r²SCAN predicts that a Mg-for-La substitution in non-crystalline La2Hf2O7 (site-averaged, EF at VBM, referenced to hcp Mg and dhcp La) (remark: the same calculation in HSE06 failed its lab check; a learned potential made the glass) has a formation energy in charge state 0 of 5.01 eV and a formation energy in charge state -1 of 5.23 eV.